Computed values

A (001)-oriented surface of orthorhombic C7H6NNaO3S2 (space group P2_12_12_1, No. 19) (top layer H, then CH) was studied in r²SCAN+rVV10, where its E_cleav equals 12.8 meV/Å^2 and its directionally averaged tensile surface stress equals 0.1 N/m.
Within r²SCAN+U+rVV10, a (0001)-oriented surface of rhombohedral chromium tribromide (top layer 3 Br, then 2 Cr) is found to have an E_cleav of 14.6 meV/Å^2 and a directionally averaged tensile surface stress of 0.0 N/m.